Simulation summary

cubic Sr-Ca-Mg-Ga compound SrCaMgGa (F-43m) was studied in OFR2, where its atomic volume equals 28 A^3/atom.